{"compound": "tetragonal Li₂VO₉S₂", "space_group": "No. 108", "method": "r2SCAN+U", "energy of formation [eV/atom]": -2.03}
{"compound": "rhombohedral W₃Zn₃O₈", "space_group": "No. 160", "method": "r2SCAN", "energy of formation [eV/atom]": -1.77}
{"compound": "rhombohedral AuPtBa₂", "space_group": "No. 160", "method": "rVV10", "remark": "doubtful: it includes the strain energy of another functional's geometry", "energy of formation [eV/atom]": -0.63}
{"compound": "rhombohedral AlIn₂Au₄Ba", "space_group": "No. 166", "method": "r2SCAN", "energy of formation [eV/atom]": -0.47}
{"compound": "monoclinic AlCu₂Sr₂", "space_group": "No. 15", "method": "r2SCAN", "energy of formation [eV/atom]": -0.14}
{"compound": "monoclinic lanthanum calcium oxoborate (Ca₄LaO(BO₃)₃)", "space_group": "No. 8", "method": "vdW-DF-cx", "energy of formation [eV/atom]": -3.09}
{"compound": "half-Heusler BiNiLu", "method": "r2SCAN", "energy of formation [eV/atom]": -0.69}
{"compound": "triclinic PtSe₂Br₆", "space_group": "No. 2", "method": "rVV10", "energy of formation [eV/atom]": -0.43}
{"compound": "tetragonal Y₂NdO₄Cl", "space_group": "No. 123", "method": "PBEsol", "energy of formation [eV/atom]": -3.28}
{"compound": "hexagonal ZnAgZr", "space_group": "No. 194", "method": "r2SCAN", "energy of formation [eV/atom]": -0.19}
{"compound": "tetragonal tricopper silicide (Cu₃Si)", "space_group": "No. 123", "measured": "Cu3Si (phase not stated): formation enthalpy -13.6 kJ/mol", "method": "r2SCAN", "energy of formation [eV/atom]": -0.04}
{"compound": "LaNiCuGaSn", "space_group": "P4/nmm", "method": "r2SCAN", "energy of formation [eV/atom]": -0.56}
{"compound": "orthorhombic CoMnMo", "space_group": "No. 74", "method": "r2SCAN", "energy of formation [eV/atom]": 0.07}
{"compound": "Sr3Ag2Cd2P4", "space_group": "P-3m1", "method": "PET-OMat-S (machine-learned potential)", "energy of formation [eV/atom]": -0.69}
{"compound": "monoclinic Al₄W", "space_group": "No. 8", "method": "HSE06", "energy of formation [eV/atom]": -0.19}
{"compound": "rhombohedral In₄P₃N", "space_group": "No. 160", "method": "PBEsol", "energy of formation [eV/atom]": -0.03}
{"compound": "cubic Hg₃BeS₄", "space_group": "No. 215", "method": "rSCAN", "remark": "doubtful: it includes the strain energy of another functional's geometry", "energy of formation [eV/atom]": -0.47}
{"compound": "tetragonal Mg₂EuH₆", "space_group": "No. 123", "method": "r2SCAN", "energy of formation [eV/atom]": -0.42}
{"compound": "orthorhombic LaInO3", "space_group": "Pnma", "method": "r2SCAN", "energy of formation [eV/atom]": -2.80}
{"compound": "NaInGe2Cl8", "space_group": "P-1", "method": "r2SCAN+rVV10", "energy of formation [eV/atom]": -1.29}
{"compound": "monoclinic PaK₂Se₃", "space_group": "No. 12", "method": "r2SCAN+rVV10", "energy of formation [eV/atom]": -1.66}
{"compound": "tetragonal chromium disilicide (CrSi₂)", "space_group": "No. 123", "measured": "CrSi2 (hexagonal, P6222): formation enthalpy -100.5 kJ/mol, or -0.3472 eV/atom (298 K)", "method": "PBEsol", "remark": "not the ground state", "energy of formation [eV/atom]": -0.21}
{"compound": "K3WN3", "space_group": "Cmcm", "method": "r2SCAN", "energy of formation [eV/atom]": -0.59}
{"compound": "Mn2ZnGa", "space_group": "I4/mmm", "method": "r2SCAN", "remark": "doubtful: it includes the strain energy of another functional's geometry", "energy of formation [eV/atom]": 0.02}
{"compound": "monoclinic C₄H₁₄Cl₄CuN₂", "space_group": "No. 14", "method": "r2SCAN+rVV10", "energy of formation [eV/atom]": -0.47}
{"compound": "SrMg2Au2Ge2", "space_group": "R-3m", "method": "r2SCAN", "energy of formation [eV/atom]": -0.57}
{"compound": "tetragonal La₂PAs", "space_group": "No. 123", "method": "PBEsol+D3", "energy of formation [eV/atom]": -1.53}
{"compound": "orthorhombic La₃P₂O", "space_group": "No. 62", "method": "r2SCAN", "energy of formation [eV/atom]": -2.19}
{"compound": "trigonal Zr₆N₆TeS₂", "space_group": "No. 162", "method": "WC", "remark": "doubtful: it includes the strain energy of another functional's geometry", "energy of formation [eV/atom]": -1.93}
{"compound": "tetragonal Pd₁₄VMg", "space_group": "No. 123", "method": "r2SCAN", "energy of formation [eV/atom]": -0.21}
{"compound": "orthorhombic TiPtO₄", "space_group": "No. 65", "method": "r2SCANh", "energy of formation [eV/atom]": -1.98}
{"compound": "orthorhombic In₃Mo₂Sb", "space_group": "No. 42", "method": "rSCAN", "remark": "doubtful: it includes the strain energy of another functional's geometry", "energy of formation [eV/atom]": 0.12}